First-principles data

Within GGA-PBEsol, HfTaGe (space group I4/mmm) is found to have a density of electronic states g(E) within roughly 0.2 eV on either side of the Fermi level of 0.425 states/eV per atom, a VRH shear modulus G of 68.92 GPa, a Hill-averaged Young's modulus of 182.0 GPa, an elastic stiffness constant C11 of 214.9 GPa, an elastic stiffness constant C12 of 184.8 GPa and an elastic stiffness constant C13 of 96.57 GPa.

Within GGA-PBEsol, Ba4Al (space group I4/m) is found to have a density of electronic states g(E) within roughly 0.2 eV on either side of the Fermi level of 0.976 states/eV per atom, a VRH shear modulus G of 8.30 GPa, a Hill-averaged Young's modulus of 20.19 GPa, an elastic stiffness constant C11 of 17.08 GPa, an elastic stiffness constant C12 of 8.14 GPa and an elastic stiffness constant C13 of 7.15 GPa.

Within r²SCAN, HfPdAgGa (space group F-43m) is found to have a density of electronic states g(E) within roughly 0.2 eV on either side of the Fermi level of 0.338 states/eV per atom, an avg. Fermi velocity v_F of 5.777 10⁵ m/s, an unscreened plasma energy averaged over polarisation directions of 4.299 eV and a bulk resistivity × MFP, directional mean of 16.19 10⁻¹⁶ Ω m².

Within HSE, Si (space group I4/mmm) is found to have a density of electronic states g(E) within roughly 0.2 eV on either side of the Fermi level of 0.352 states/eV per atom.